First-principles data

formula; space group; system; functional; result
Sn4Ge3C; P-43m, #215; uniaxially strained by +1.2% along [111]; CHGNet 0.3.0 (machine-learned potential); V/N 25.6 Å3/atom
YScMg2 intermetallic; Fm-3m, #225; -; PBEsol with the coupling to phonons; Sommerfeld coefficient 15.49 mJ/(mol K²)